Simulation summary

ZnNiYSi₂ [I4̄m2] / LAK / cell volume: 160.6 Å³ / number of formula units Z: 2
K₁₉BaOC₈N₁₆F₃ [Cm] / r2SCAN+rVV10 / cell volume (96 atoms): 1729 Å³
Ir₂AcSi₂ [P2₁/c] / r²SCAN / cell volume: 400.4 Å³ / number of formula units Z: 4
Sb₃AsAg₄Se₈ [R3̄m] / PET-OMat-S (machine-learned potential) / cell volume (hexagonal axes, Z = 3): 1133 Å³
GaAlSrPo₄ [I222] / TM / cell volume: 478.9 Å³ / number of formula units Z: 2 / volume per atom: 34.20 Å³
monoclinic Mo₂HfO₈ [C2/c] / HISS / cell volume (44 atoms): 564.1 Å³ / volume per atom: 12.82 Å³
In₈TaS [P3̄m1] / r2SCAN+rVV10 / cell volume: 484.4 Å³ / number of atoms in the cell: 20
ordered Ge₀.₅Si₀.₅O₂ [I4̄] / PBE / cell volume (12 atoms): 188.4 Å³
Sn₄CuAu₃ [P3̄m1] / r²SCAN / cell volume (8 atoms): 174.5 Å³
TiGeO₄ [P2₁/c] / r²SCAN / cell volume: 118.3 Å³ / number of atoms in the cell: 12
SnLi₂Te₂ [P3̄m1] / r2SCAN+rVV10 / cell volume: 134.1 Å³ / number of atoms in the cell: 5
Cu2Sb-type AlMnGe / r²SCAN / cell volume: 88.98 Å³ / number of atoms in the cell: 6
In₂Ir₂Lu₃Dy₅ [F4̄3m] / r²SCAN / cell volume: 2457 Å³ / number of atoms in the cell: 96
AgAuTi₄ [P4/mmm] / EAM (force field) (remark: doubtful: it relaxed to a cell whose proportions differ from the given one's by over 8%) / cell volume (Z = 1): 107.7 Å³ / volume per atom: 17.96 Å³
ThB₂O₅ [P321] / PBE0 / cell volume (Z = 1): 71.84 Å³
LiPdAu3C6N6 [P312] / r²SCAN / cell volume (17 atoms): 269.7 Å³
Sn₂In₂CsBr₇ [Imm2] / r2SCAN+rVV10 / cell volume: 884.6 Å³ / number of formula units Z: 2 / volume per atom: 36.86 Å³
GaIn₂As₂Sb [P3m1] / PBEsol / cell volume (6 atoms): 170.1 Å³
Gd2ThP3 [Immm] / r²SCAN / cell volume: 290.9 Å³ / number of formula units Z: 2
nadorite (PbSbO₂Cl) / LDA / cell volume: 355.8 Å³ / number of atoms in the cell: 20
Hf2CuZnGe2 [Immm] / r²SCAN / cell volume: 195.6 Å³ / number of atoms in the cell: 12
AgNbN2 [R-3m] / PBE / cell volume (hexagonal axes, 12 atoms): 153.6 Å³
413 MAX phase AlTi₄N₃ / MACE-MPA-0 (machine-learned potential) / cell volume (Z = 2): 181.1 Å³
Al₃Y₂Si₂ [C2/m] / PET-OMat-S (machine-learned potential) / cell volume (14 atoms): 268.3 Å³
ordered GaSb₀.₅As₀.₅ [P3m1] / PBE+D3(BJ) / cell volume: 103.8 Å³ / number of atoms in the cell: 4
Zn₂BeMgSe₄ [R3m] / PBEsol / cell volume (hexagonal axes): 524.5 Å³ / number of atoms in the cell: 24
Sn₃Ta₁₃ [Pmmm] / r²SCAN / cell volume (Z = 1): 295.8 Å³ / volume per atom: 18.49 Å³
cubic perovskite AlLaO₃ / LDA / cell volume (5 atoms): 52.50 Å³
defect chalcopyrite In₂ZnTe₄ / revTPSS / cell volume (14 atoms): 472.9 Å³
AgLaBaS₃ [Cmcm] / r2SCAN+rVV10 / cell volume (24 atoms): 621.1 Å³
MgTe [Fm3̄m] / MACE-MPA-0 (machine-learned potential) / cell volume (Z = 4): 214.6 Å³
Pb₃S₂Se [C2/m] / PET-OMat-S (machine-learned potential) / cell volume: 672.9 Å³ / number of formula units Z: 4